DFT results

Compound & Symmetry & Functional & Static relative permittivity \\
\hline
Zn3BeTe4 & P-43m & r2SCAN and r2SCAN+rVV10 & 9.8 \\
CdI2-type cobalt bromide & - & r2SCAN, with HSE06's ε∞ & 5.9 \\
manganese selenite & P2$_{1}$/c & r2SCAN+U and HSE06 & 8.9 \\
V$_{4}$MgO$_{10}$ & Amm2 & r2SCAN+U and HSE06 & 10.7 \\
chalcopyrite silver aluminium selenide & I-42d & HSEsol & 8.1 \\
K3LaY2Te6 & C2/m & PBEsol & 13.3 \\
FeMgF$_{4}$ & Cmmm & r2SCAN+U and HSE06 & 6.0 \\
Al$_{3}$InP$_{3}$As & P3m1 & PBEsol & 11.4 \\